DFT results

According to GGA-PBEsol, tetragonal Mn3FeNi4 (space group I4/mmm) has a unit-cell volume (Z = 2) of 186.1 Å³ and a volume per atom of 11.63 Å³. According to PET-OMat-S (machine-learned potential), hexagonal Al2LaZn3 (space group P6/mmm) has a unit cell volume (6 atoms) of 114.7 Å³. At the GGA-PBEsol level, SbTaO4 (space group Cmc21) shows a volume of the unit cell of 326.5 Å³ and a number of formula units Z of 4. According to LDA, orthorhombic V2SnMoO8 (space group Immm) has a unit cell volume (Z = 2) of 253.9 Å³ and a volume per atom of 10.58 Å³. At the GGA-PBE level, alpha-quartz GeO2 shows a unit cell volume of 127.6 Å³ and a number of formula units Z of 3. At the r²SCAN+rVV10 level, ScPdCu (space group Cmcm) shows a cell volume V (Z = 4) of 193.1 Å³ and a volume per atom of 16.09 Å³. According to r²SCAN, Ru2ZnSn (space group Fm-3m) has a unit cell volume (16 atoms) of 238.6 Å³. According to rigid-ion Morse (force field), hexagonal BaSnO3 (space group P63/mmc) has a conventional cell volume of 440.2 Å³ and a number of atoms in the cell of 30.